Q: What does r2SCAN give for WNH3O3 (Cm, #8)?
A: The ΔEf is -1.4 eV per atom.

Q: What does HSE06 give for CaGeO3 (R-3, #148)?
A: The computed smallest direct gap is 6.15 eV.

Task: estimate the r2SCAN result for GaAs (dopant: Be, doping density: 10^19.5/cm³, growth: 550 °C at anion share 0.3) (remark: an upper limit).
Answer: log10 of the compensating charge concentration in cm⁻³ 12

Task: estimate the LDA result for NaNCO (R3m, #160) (at 5 GPa).
Answer: harmonic mean of the directional hole effective masses 1.855 m0